crystal & space group & method & remark & result \\
\hline
Sn2SbTe4 & Fdd2 & r²SCAN & - & unit cell volume 1940 Å³; number of formula units Z 8; volume per atom 34.64 Å³ \\
LiPtAgGa & F4̄3m & LDA & - & unit cell volume 230.0 Å³; number of atoms in the cell 16 \\
Sb₂Se₂Te & R3m & PBE+D3(BJ) & - & cell volume (hexagonal axes) 418.3 Å³; number of formula units Z 3 \\
AcBiTe & I4/mmm & PBEsol & - & unit cell volume 408.2 Å³; number of atoms in the cell 12; volume per atom 34.02 Å³ \\
Ba₂SrRuO₆ & I4/m & HISS & not the ground state & unit cell volume (Z = 2) 304.0 Å³ \\
Ga₃Al₃N₅Sb & Pmm2 & PBEsol & - & unit cell volume (Z = 1) 165.5 Å³ \\
NbPBr & P6̄m2 & PBE+D3(BJ) & - & unit cell volume (Z = 4) 236.3 Å³ \\
AuLi₂ & Pnma & PBEsol & - & unit cell volume (12 atoms) 177.2 Å³ \\
AgHCl₂ & R3m & r²SCAN+rVV10 & - & volume of the conventional unit cell (hexagonal axes) 259.2 Å³; number of atoms in the cell 12; volume per atom 21.60 Å³ \\
Ti₂Os₃P₂ & R3m & r²SCAN & - & volume of the conventional unit cell (hexagonal axes, Z = 3) 304.2 Å³ \\
Ga₂Al₂P₃N & R3m & r²SCAN & - & unit cell volume (hexagonal axes) 427.1 Å³; number of formula units Z 3 \\
HfZrO₄ (hafnium zirconate) & R3̄m & r²SCAN & - & cell volume V (hexagonal axes, 18 atoms) 194.6 Å³ \\